Calculated properties

YAgTe2 (space group P-421m)
functional: r2SCAN+rVV10 and r2SCAN
electron Fröhlich coupling constant: 0.729
stabilisation energy of the electron polaron: 16 meV
polaron effective mass m*p (electron): 0.45 m0
Fröhlich polaron coupling constant for holes: 0.743
polaronic binding energy of a hole: 16 meV
m* (hole polaron): 0.48 m0

alpha-Hg2MoO4 (space group C2/c)
functional: r2SCAN+rVV10 and r2SCAN
electron Fröhlich coupling constant: 1.95
stabilisation energy of the electron polaron: 78 meV
polaron effective mass m*p (electron): 0.93 m0
Fröhlich polaron coupling constant for holes: 1.63
polaronic binding energy of a hole: 68 meV
m* (hole polaron): 0.86 m0

Na2ZnGe2S6 (space group Cc)
functional: DFT-r2SCAN
electron Fröhlich coupling constant: 1.95
stabilisation energy of the electron polaron: 59 meV
polaron effective mass m*p (electron): 0.93 m0
Fröhlich polaron coupling constant for holes: 2.94
polaronic binding energy of a hole: 89 meV
m* (hole polaron): 2.9 m0

Ca3Ga2O6 (space group I4/mmm)
functional: DFT-r2SCAN
electron Fröhlich coupling constant: 2.52
stabilisation energy of the electron polaron: 144 meV
polaron effective mass m*p (electron): 0.72 m0
Fröhlich polaron coupling constant for holes: 4.58
polaronic binding energy of a hole: 272 meV
mean longitudinal optical phonon energy: 55 meV

MgHfN2 (magnesium hafnium nitride) (space group R-3m)
functional: DFT-r2SCAN
electron Fröhlich coupling constant: 0.991
stabilisation energy of the electron polaron: 79 meV
polaron effective mass m*p (electron): 0.45 m0

CaAlAsO (space group P63mc)
functional: DFT-r2SCAN
electron Fröhlich coupling constant: 1.07
stabilisation energy of the electron polaron: 50 meV
polaron effective mass m*p (electron): 0.42 m0
Fröhlich polaron coupling constant for holes: 1.29
polaronic binding energy of a hole: 61 meV
m* (hole polaron): 0.98 m0

FeGeS (space group P21/c)
functional: DFT-r2SCAN
electron Fröhlich coupling constant: 0.400
stabilisation energy of the electron polaron: 16 meV
polaron effective mass m*p (electron): 1.6 m0
Fröhlich polaron coupling constant for holes: 0.582
polaronic binding energy of a hole: 24 meV
m* (hole polaron): 3.1 m0

Hg(OH)F (space group P212121)
functional: DFT-r2SCAN
electron Fröhlich coupling constant: 2.58
stabilisation energy of the electron polaron: 115 meV
polaron effective mass m*p (electron): 0.97 m0
Fröhlich polaron coupling constant for holes: 4.87
polaronic binding energy of a hole: 228 meV
m* (hole polaron): 8.5 m0

4H-SiC
functional: DFT-r2SCAN
electron Fröhlich coupling constant: 0.327
stabilisation energy of the electron polaron: 40 meV
polaron effective mass m*p (electron): 0.38 m0
Fröhlich polaron coupling constant for holes: 0.587
polaronic binding energy of a hole: 72 meV
m* (hole polaron): 1.4 m0

BaTa2F12 (barium tantalum fluoride) (space group P1)
functional: DFT-r2SCAN
electron Fröhlich coupling constant: 31.4
Fröhlich polaron coupling constant for holes: 30.3
mean longitudinal optical phonon energy: 38 meV

SnB5O7F3 (space group Cmc21)
functional: DFT-r2SCAN
electron Fröhlich coupling constant: 13.3
Fröhlich polaron coupling constant for holes: 9.56
mean longitudinal optical phonon energy: 41 meV

Ca3P6O6N8 (space group P-3)
functional: DFT-r2SCAN
electron Fröhlich coupling constant: 4.48
stabilisation energy of the electron polaron: 220 meV
polaron effective mass m*p (electron): 2.8 m0
Fröhlich polaron coupling constant for holes: 6.38
mean longitudinal optical phonon energy: 46 meV

B-type AlP3O9
functional: DFT-r2SCAN
electron Fröhlich coupling constant: 2.05
stabilisation energy of the electron polaron: 200 meV
polaron effective mass m*p (electron): 0.85 m0
mean longitudinal optical phonon energy: 95 meV

pyrite-type CdS2
functional: DFT-r2SCAN
electron Fröhlich coupling constant: 1.28
stabilisation energy of the electron polaron: 33 meV
polaron effective mass m*p (electron): 0.71 m0
Fröhlich polaron coupling constant for holes: 1.41
polaronic binding energy of a hole: 37 meV
m* (hole polaron): 0.79 m0

Cu3GaAl2Se6 (copper gallium aluminum selenide) (space group C2)
functional: DFT-r2SCAN
electron Fröhlich coupling constant: 0.201
stabilisation energy of the electron polaron: 7.3 meV
polaron effective mass m*p (electron): 0.15 m0
Fröhlich polaron coupling constant for holes: 0.421
polaronic binding energy of a hole: 15 meV
mean longitudinal optical phonon energy: 36 meV

K2LiAlP2 (potassium lithium aluminum phosphide) (space group Ibam)
functional: DFT-r2SCAN
electron Fröhlich coupling constant: 1.28
stabilisation energy of the electron polaron: 47 meV
polaron effective mass m*p (electron): 0.71 m0
Fröhlich polaron coupling constant for holes: 2.55
polaronic binding energy of a hole: 92 meV
m* (hole polaron): 3.3 m0

BaMgTaN3 (barium magnesium tantalum nitride) (space group Cmcm)
functional: DFT-r2SCAN
electron Fröhlich coupling constant: 1.32
stabilisation energy of the electron polaron: 80 meV
polaron effective mass m*p (electron): 0.62 m0
mean longitudinal optical phonon energy: 61 meV

SnS2 (space group R-3m)
functional: r2SCAN+rVV10 and r2SCAN
electron Fröhlich coupling constant: 1.06
stabilisation energy of the electron polaron: 39 meV
polaron effective mass m*p (electron): 0.71 m0
Fröhlich polaron coupling constant for holes: 1.72
polaronic binding energy of a hole: 65 meV
m* (hole polaron): 2.0 m0

NaTiO(AsO4) (space group P21/c)
functional: DFT-r2SCAN
electron Fröhlich coupling constant: 3.34
stabilisation energy of the electron polaron: 271 meV
mean longitudinal optical phonon energy: 78 meV

Ba3MgGeN4 (space group Pnna)
functional: DFT-r2SCAN
electron Fröhlich coupling constant: 1.50
stabilisation energy of the electron polaron: 65 meV
polaron effective mass m*p (electron): 0.58 m0
mean longitudinal optical phonon energy: 43 meV

CaSn(H2PO2)6 (space group R-3)
functional: r2SCAN+rVV10 and r2SCAN
electron Fröhlich coupling constant: 6.27
Fröhlich polaron coupling constant for holes: 6.88
mean longitudinal optical phonon energy: 49 meV

NbN (niobium nitride) (space group I41md)
functional: DFT-r2SCAN
electron Fröhlich coupling constant: 0.055
stabilisation energy of the electron polaron: 3.7 meV
polaron effective mass m*p (electron): 0.52 m0
Fröhlich polaron coupling constant for holes: 0.067
polaronic binding energy of a hole: 4.5 meV
m* (hole polaron): 0.89 m0

Ba3YRhO6 (barium yttrium rhodium oxide) (space group R-3c)
functional: DFT-r2SCAN
electron Fröhlich coupling constant: 3.97
stabilisation energy of the electron polaron: 200 meV
mean longitudinal optical phonon energy: 48 meV

SrSnSi3O9 (space group P-6c2)
functional: DFT-r2SCAN
electron Fröhlich coupling constant: 2.74
stabilisation energy of the electron polaron: 164 meV
polaron effective mass m*p (electron): 0.88 m0
mean longitudinal optical phonon energy: 57 meV

Bi2GeSe4 (space group R-3m)
functional: r2SCAN+rVV10 and r2SCAN
electron Fröhlich coupling constant: 0.742
stabilisation energy of the electron polaron: 11 meV
polaron effective mass m*p (electron): 0.20 m0
Fröhlich polaron coupling constant for holes: 0.857
polaronic binding energy of a hole: 14 meV
m* (hole polaron): 0.31 m0

SiO2 (space group C2221)
functional: DFT-r2SCAN
electron Fröhlich coupling constant: 1.81
stabilisation energy of the electron polaron: 191 meV
polaron effective mass m*p (electron): 0.78 m0
mean longitudinal optical phonon energy: 103 meV

Mg3ZnS4 (magnesium zinc sulfide) (space group P-43m)
functional: DFT-r2SCAN
electron Fröhlich coupling constant: 0.822
stabilisation energy of the electron polaron: 41 meV
polaron effective mass m*p (electron): 0.31 m0
Fröhlich polaron coupling constant for holes: 1.92
polaronic binding energy of a hole: 98 meV
m* (hole polaron): 2.2 m0

La2YSbO7 (space group Imma)
functional: DFT-r2SCAN
electron Fröhlich coupling constant: 2.27
stabilisation energy of the electron polaron: 139 meV
polaron effective mass m*p (electron): 0.85 m0
Fröhlich polaron coupling constant for holes: 3.75
polaronic binding energy of a hole: 238 meV
m* (hole polaron): 4.0 m0

MgZnSe2 (magnesium zinc selenide) (space group Pmc21)
functional: r2SCAN+rVV10 and r2SCAN
electron Fröhlich coupling constant: 0.555
stabilisation energy of the electron polaron: 20 meV
polaron effective mass m*p (electron): 0.19 m0
Fröhlich polaron coupling constant for holes: 1.43
polaronic binding energy of a hole: 52 meV
m* (hole polaron): 1.7 m0

Mg2ZnTeO6 (space group R3)
functional: DFT-r2SCAN
electron Fröhlich coupling constant: 1.74
stabilisation energy of the electron polaron: 117 meV
polaron effective mass m*p (electron): 0.53 m0
Fröhlich polaron coupling constant for holes: 4.52
polaronic binding energy of a hole: 320 meV
m* (hole polaron): 9.2 m0

YZrF7 (space group P21)
functional: DFT-r2SCAN
electron Fröhlich coupling constant: 9.72
Fröhlich polaron coupling constant for holes: 23.8
mean longitudinal optical phonon energy: 54 meV

Nd2O2Te (space group I4/mmm)
functional: DFT-r2SCAN
electron Fröhlich coupling constant: 4.08
stabilisation energy of the electron polaron: 146 meV
Fröhlich polaron coupling constant for holes: 2.02
polaronic binding energy of a hole: 70 meV
m* (hole polaron): 0.91 m0